Calculated properties

Pa4PuO10 in R-3m
functional: r2SCAN
energy above hull: 12 meV/atom
cohesive energy: 7.66 eV/atom
states at Fermi level: 0.43 per eV per atom
unenhanced Sommerfeld coefficient: 15.2 mJ/(mol K²)
density: 10.79 g/cm³
formation energy with spin-orbit coupling: -3.864 eV/atom

Pd5BiSe in P4/mmm
functional: r2SCAN
energy above hull: 47 meV/atom
cohesive energy: 3.83 eV/atom
states at Fermi level: 0.58 per eV per atom
unenhanced Sommerfeld coefficient: 9.59 mJ/(mol K²)
density: 11.14 g/cm³
formation energy with spin-orbit coupling: -0.181 eV/atom

WTe2 in C2/m
functional: r²SCAN+rVV10
energy above hull: 0.0 meV/atom
cohesive energy: 4.58 eV/atom
states at Fermi level: 0.15 per eV per atom
unenhanced Sommerfeld coefficient: 1.05 mJ/(mol K²)
density: 9.21 g/cm³
formation energy with spin-orbit coupling: -0.096 eV/atom
measured: WTe2 (Pmn21): formation enthalpy = -0.131 eV/atom (single crystal, 298.15 K, fluorine combustion calorimetry); WTe2 (orthorhombic, Pmn21): density = 9.49 g/cm³

Sc4PdPt2Ag in R-3m
functional: r2SCAN
energy above hull: 7 meV/atom
cohesive energy: 5.28 eV/atom
states at Fermi level: 0.56 per eV per atom
unenhanced Sommerfeld coefficient: 10.64 mJ/(mol K²)
density: 8.96 g/cm³
formation energy with spin-orbit coupling: -0.965 eV/atom

Y4InSi in P21/m
functional: r2SCAN
energy above hull: 61 meV/atom
cohesive energy: 4.46 eV/atom
states at Fermi level: 0.60 per eV per atom
unenhanced Sommerfeld coefficient: 8.46 mJ/(mol K²)
density: 5.04 g/cm³

PtTe2 in Pnma
functional: r²SCAN+rVV10
energy above hull: 90 meV/atom
cohesive energy: 4.05 eV/atom
states at Fermi level: 0.40 per eV per atom
unenhanced Sommerfeld coefficient: 2.79 mJ/(mol K²)
density: 9.58 g/cm³
formation energy with spin-orbit coupling: -0.316 eV/atom
measured: PtTe2 (CdI2 type, P-3m1): density = 9.8 g/cm³ (single crystal, slightly Pt-deficient, trace S, hydrostatic weighing); PtTe2 (P-3m1): formation enthalpy = -14 kcal/mol (298 K)

YMgB4 in Pbam
functional: r2SCAN
energy above hull: 84 meV/atom
cohesive energy: 5.57 eV/atom
states at Fermi level: 0.13 per eV per atom
unenhanced Sommerfeld coefficient: 1.80 mJ/(mol K²)
density: 4.01 g/cm³

NbZnGaAl in I-4m2
functional: r2SCAN
energy above hull: 80 meV/atom
cohesive energy: 3.89 eV/atom
states at Fermi level: 0.34 per eV per atom
unenhanced Sommerfeld coefficient: 3.16 mJ/(mol K²)
density: 6.76 g/cm³

ScFe4B4 in P4_2/n
functional: r2SCAN
energy above hull: 131 meV/atom
cohesive energy: 5.60 eV/atom
states at Fermi level: 0.38 per eV per atom
unenhanced Sommerfeld coefficient: 8.10 mJ/(mol K²)
density: 5.72 g/cm³

Ti3Al4C6 in R-3m
functional: r2SCAN
energy above hull: 75 meV/atom
cohesive energy: 6.20 eV/atom
states at Fermi level: 0.16 per eV per atom
unenhanced Sommerfeld coefficient: 4.9 mJ/(mol K²)
density: 3.83 g/cm³

CrCuAl2 in P4/mmm
functional: r2SCAN
energy above hull: 55 meV/atom
cohesive energy: 3.82 eV/atom
states at Fermi level: 0.46 per eV per atom
unenhanced Sommerfeld coefficient: 4.32 mJ/(mol K²)
density: 5.19 g/cm³

Y2Pt3Sn5 in Ibam
functional: r2SCAN
energy above hull: 140 meV/atom
cohesive energy: 4.86 eV/atom
states at Fermi level: 0.32 per eV per atom
unenhanced Sommerfeld coefficient: 7.5 mJ/(mol K²)
density: 9.90 g/cm³
formation energy with spin-orbit coupling: -0.683 eV/atom

TiCoNi2 in P4/mmm
functional: r2SCAN
energy above hull: 34 meV/atom
cohesive energy: 5.02 eV/atom
states at Fermi level: 0.43 per eV per atom
unenhanced Sommerfeld coefficient: 4.04 mJ/(mol K²)
density: 8.18 g/cm³

Rb2Pa2USe6 in C2/m
functional: r²SCAN+rVV10
energy above hull: 36 meV/atom
cohesive energy: 5.01 eV/atom
states at Fermi level: 0.23 per eV per atom
unenhanced Sommerfeld coefficient: 6.1 mJ/(mol K²)
density: 5.97 g/cm³
formation energy with spin-orbit coupling: -1.577 eV/atom

PdAuTe4 in P2/m
functional: r²SCAN+rVV10
energy above hull: 3 meV/atom
cohesive energy: 3.25 eV/atom
states at Fermi level: 0.49 per eV per atom
unenhanced Sommerfeld coefficient: 6.90 mJ/(mol K²)
density: 8.72 g/cm³
formation energy with spin-orbit coupling: -0.204 eV/atom

Ba2MgZn3Al4 in P-4m2
functional: r2SCAN
energy above hull: 51 meV/atom
cohesive energy: 2.67 eV/atom
states at Fermi level: 0.44 per eV per atom
unenhanced Sommerfeld coefficient: 10.4 mJ/(mol K²)
density: 4.26 g/cm³